With revPBE, we obtain for Na2NbNO6 (space group R32) a volume of the conventional unit cell (hexagonal axes) of 513.6 Å³ and a number of formula units Z of 3.

Calculations on Sb4Te5Se (space group R-3m) with r2SCAN+rVV10 yield a volume of the unit cell (hexagonal axes) of 959.1 Å³ and a number of formula units Z of 3.

Calculations on YLaNi4Ga2 (space group P-6m2) with SOGGA yield a cell volume (Z = 1) of 132.5 Å³.

With r²SCAN, we obtain for ordered Cu2ZnSn0.5Ge0.5Se4 (space group Amm2) a volume of the unit cell (32 atoms) of 719.0 Å³.

Calculations on NiPt (space group P-6m2) with LDA yield a conventional cell volume of 25.61 Å³ and a number of formula units Z of 1.

Calculations on Ca3GeF2 (space group Cmcm) with PBE0 yield a unit cell volume of 520.7 Å³ and a number of atoms in the cell of 24.

Calculations on NaTiF4 (space group P2_1/c) with r2SCAN+rVV10 yield a unit cell volume of 155.5 Å³ and a number of atoms in the cell of 12.

Calculations on ScGaB2N4 (space group P-42m) with PET-OMat-S (machine-learned potential) yield a conventional cell volume of 73.24 Å³, a number of formula units Z of 1 and a volume per atom of 9.155 Å³.